[r2SCAN] SnNb₄GeC₂ (P6̄m2, hexagonal): Re εr at 633 nm wavelength = 1.6, Im(ε) at 633 nm = 19
[r2SCAN] FeCo2Ni9 (P4/mmm): Re εr at 633 nm wavelength = -13, Im(ε) at 633 nm = 27
[r2SCAN] Au₆Ca₂Si (Fm3̄m, cubic): Re εr at 633 nm wavelength = -10, Im(ε) at 633 nm = 15
[r2SCAN] InAuLi₂ (F4̄3m, cubic): Re εr at 633 nm wavelength = -14, Im(ε) at 633 nm = 3.2
[r2SCAN] Sr2AgIn3 (Cm): Re εr at 633 nm wavelength = -3.0, Im(ε) at 633 nm = 25
[r2SCAN] Mg14GaSn (Amm2): Re εr at 633 nm wavelength = -32, Im(ε) at 633 nm = 14
[r2SCAN] AuCuSe₄ (P2/c, monoclinic): Re εr at 633 nm wavelength = 5.7, Im(ε) at 633 nm = 13
[r2SCAN] Ga₃Rh₂NiZr₃ (P6̄2m, hexagonal): Re εr at 633 nm wavelength = 9.3, Im(ε) at 633 nm = 27
[r2SCAN] Au₇PdBa₂ (P4̄m2, tetragonal): Re εr at 633 nm wavelength = -1.1, Im(ε) at 633 nm = 12
[r2SCAN] PrPt4In (F-43m): Re εr at 633 nm wavelength = 7.6, Im(ε) at 633 nm = 29
[r2SCAN] AlGa₃Zn₄ (C2/m, monoclinic): Re εr at 633 nm wavelength = -37, Im(ε) at 633 nm = 41
[r2SCAN] AlZnRuNi (F4̄3m, cubic): Re εr at 633 nm wavelength = -0.12, Im(ε) at 633 nm = 18
[r2SCAN] Cu₅Sr (F4̄3m, cubic): Re εr at 633 nm wavelength = -5.6, Im(ε) at 633 nm = 13
[r2SCAN] ZrTi4Mn5 (P4/mmm): Re εr at 633 nm wavelength = 0.96, Im(ε) at 633 nm = 13
[r2SCAN] ZnY₄Se₃ (Pm3̄m, cubic): Re εr at 633 nm wavelength = -0.96, Im(ε) at 633 nm = 6.0
[r2SCAN] Zn₆LaSr₅ (Cmmm, orthorhombic): Re εr at 633 nm wavelength = -7.5, Im(ε) at 633 nm = 14
[r2SCAN] Ga₂AuMg (Cmcm, orthorhombic): Re εr at 633 nm wavelength = -5.7, Im(ε) at 633 nm = 27
[r2SCAN] Ga₃Au₂PtMg₃ (P6̄2m, hexagonal): Re εr at 633 nm wavelength = -19, Im(ε) at 633 nm = 18
[r2SCAN] Ta3W2Mo3 (Immm): Re εr at 633 nm wavelength = -3.2, Im(ε) at 633 nm = 25
[r2SCAN] BaCaPt2As2 (P-3m1): Re εr at 633 nm wavelength = -4.9, Im(ε) at 633 nm = 6.3
[r2SCAN] SrPdCuSi2 (I-4m2): Re εr at 633 nm wavelength = -6.1, Im(ε) at 633 nm = 9.0
[r2SCAN] AgTaTi₂ (P4/mmm, tetragonal): Re εr at 633 nm wavelength = -8.5, Im(ε) at 633 nm = 22
[r2SCAN] IrScBa₂O₆ (Fm3̄m, cubic): Re εr at 633 nm wavelength = 6.4, Im(ε) at 633 nm = 1.1
[r2SCAN] Os₃Th₇ (P6₃mc, hexagonal): Re εr at 633 nm wavelength = -9.2, Im(ε) at 633 nm = 26
[r2SCAN] SnAu₃Ca₄ (Pmm2, orthorhombic): Re εr at 633 nm wavelength = -2.9, Im(ε) at 633 nm = 12
[r2SCAN] Ni₂Mg₃Ca₂ (C2/m, monoclinic): Re εr at 633 nm wavelength = -7.9, Im(ε) at 633 nm = 13
[r2SCAN] Ga₃Ni₄Mg₂ (Cmce, orthorhombic): Re εr at 633 nm wavelength = -8.3, Im(ε) at 633 nm = 14
[r2SCAN] Zn₈PdCa₃ (R3̄m, rhombohedral): Re εr at 633 nm wavelength = -17, Im(ε) at 633 nm = 18
[r2SCAN] Tl₃Lu₅ (P6₃/mcm, hexagonal): Re εr at 633 nm wavelength = 0.16, Im(ε) at 633 nm = 19
[r2SCAN] Au₅PtLa₆ (Immm, orthorhombic): Re εr at 633 nm wavelength = -6.1, Im(ε) at 633 nm = 19
[r2SCAN] La3Pt2Ge3 (Cmcm): Re εr at 633 nm wavelength = 3.6, Im(ε) at 633 nm = 15
[r2SCAN] Ga₂Ru₂La (I4/mmm, tetragonal): Re εr at 633 nm wavelength = -2.5, Im(ε) at 633 nm = 31